Computed values

1. triclinic AgLiTe<sub>6</sub> (P1, no. 1): r2SCAN+rVV10 crystal density 6.19 g/cc, energy above the lowest-energy combination of other phases 61 meV atom⁻¹, cohesive energy (E<sub>coh</sub>) 2.65 eV per atom
2. triclinic LiV<sub>7</sub>NH<sub>3</sub>Se<sub>14</sub> (P1, no. 1): r2SCAN+rVV10 crystal density 3.95 g/cc
3. GeW2O6 (Pm): DFT-r2SCAN crystal density 6.60 g/cc, energy above the lowest-energy combination of other phases 67 meV atom⁻¹, cohesive energy (E<sub>coh</sub>) 6.10 eV per atom, DOS at the Fermi level 0.06 per eV per atom
4. amorphous La-Ti-O (cation ratio La:Ti = 76:24): r2SCAN+rVV10 (remark: a learned potential made the glass) mass per unit volume 5.803 g/cc, Young's modulus of elasticity 91.588 GPa, mean cationic coordination number ⟨CN⟩ 6.451, mean nearest-neighbour bond distance 2.374 angstrom, formation energy per atom (E<sub>form</sub>) -3.660 eV per atom
5. rhombohedral CrB<sub>2</sub> (R-3m, no. 166): DFT-r2SCAN crystal density 5.26 g/cc, energy above the lowest-energy combination of other phases 13 meV atom⁻¹, cohesive energy (E<sub>coh</sub>) 5.63 eV per atom, DOS at the Fermi level 0.33 per eV per atom; vs measured: CrB2 (P6/mmm): density = 5.15 g/cm³
6. trigonal PtBaAsO<sub>6</sub> (P312, no. 149): DFT-r2SCAN crystal density 6.40 g/cc
7. trigonal AlBaLiSb<sub>2</sub> (P3m1, no. 156): DFT-r2SCAN crystal density 4.56 g/cc, energy above the lowest-energy combination of other phases 47 meV atom⁻¹, cohesive energy (E<sub>coh</sub>) 3.23 eV per atom
8. kotulskite (PdTe) (P63/mmc): DFT (LDA) crystal density 9.46 g/cc, energy above the lowest-energy combination of other phases 4 meV atom⁻¹, DOS at the Fermi level 0.51 per eV per atom; vs measured: density = 9.18 g/cm³ (kotulskite, nickeline type)
9. monoclinic TaTi<sub>2</sub>C (C2/m, no. 12): DFT-r2SCAN crystal density 8.27 g/cc, energy above the lowest-energy combination of other phases 45 meV atom⁻¹, cohesive energy (E<sub>coh</sub>) 6.76 eV per atom, DOS at the Fermi level 0.83 per eV per atom
10. amorphous Zn69Ga19Sn12 oxide: r2SCAN+rVV10 (remark: a learned potential made the glass) volumetric mass density 5.71 g/cc
11. monoclinic NbNiSr<sub>2</sub>O<sub>6</sub> (C2/m, no. 12): r2SCAN+U crystal density 5.81 g/cc
12. In4SnSb (P4mm): DFT-PBEsol crystal density 7.204 g/cc, mean nearest-neighbor separation 3.040 angstrom, length of lattice vector a 4.332 angstrom, unit cell dimension c 8.594 angstrom, average distance from the In site to its first coordination shell 3.365 angstrom
13. amorphous zirconium lutetium yttrium oxide (Zr<sub>0.75</sub>Lu<sub>0.16</sub>Y<sub>0.09</sub>O<sub>1.875</sub>): r2SCAN+rVV10 (remark: a learned potential made the glass) mass per unit volume 6.166 g/cc, Young's modulus of elasticity 144.954 GPa, mean cationic coordination number ⟨CN⟩ 6.577, mean nearest-neighbour bond distance 2.174 angstrom, formation energy per atom (E<sub>form</sub>) -3.702 eV per atom
14. monoclinic Ga<sub>2</sub>Ba<sub>4</sub>O<sub>7</sub> (P2<sub>1</sub>/c, no. 14): r2SCAN+rVV10 crystal density 5.98 g/cc, energy above the lowest-energy combination of other phases -52 meV atom⁻¹, cohesive energy (E<sub>coh</sub>) 5.41 eV per atom
15. tetragonal Cu<sub>6</sub>CaGe<sub>2</sub> (P4/mmm, no. 123): DFT-r2SCAN crystal density 7.10 g/cc, energy above the lowest-energy combination of other phases 48 meV atom⁻¹, cohesive energy (E<sub>coh</sub>) 3.87 eV per atom, DOS at the Fermi level 0.28 per eV per atom
16. tetragonal InHg<sub>2</sub>AgS<sub>4</sub> (I-42m, no. 121): DFT-r2SCAN crystal density 6.17 g/cc, energy above the lowest-energy combination of other phases 17 meV atom⁻¹, cohesive energy (E<sub>coh</sub>) 2.64 eV per atom